Computed values

Ti3Mo4 (R-3m)
functional: r²SCAN
V/N: 15.8 Å3/atom

CuO₈TbW₂ (P1̄)
functional: r²SCAN
energy offset between the first and second valence bands: 0.00 eV

Ca₂Ge₂InLi (101) surface (Pnma), terminated by Li over LiGe, from the bulk band edges
functional: r²SCAN
surface ionization energy: 3.16 eV

wurtzite GaN, Li replacing Ga (LiGa)
functional: HSE06
remark: another spin is within 0.1 eV
magnetic moment (q = +1): 3 Bohr magnetons

AgCaLaMg (P4mm)
functional: HSE06
lowest optical-branch frequency at the BZ center (negative for an imaginary mode): 75.20 cm⁻¹

FMoO (Pmn2₁)
functional: r2SCAN+U
enthalpy of formation: -2.27 eV per atom

C in place of Ge at the interface of NiGe(001) on Ge(001), 1.03×10¹⁴ per cm²
functional: HSE06
remark: another sort of site lies lower; the contact is strongly strained; an idealized interface; the same calculation in r2SCAN failed its lab check
impurity energy at the interface relative to the Ge interior: -0.72 eV
E_seg (relative to bulk NiGe): -1.62 eV
impurity energy in bulk NiGe relative to bulk germanium: 0.90 eV

Sc5CoPt4 (P4/mmm)
functional: r²SCAN
crystal density: 10.2 g cm⁻³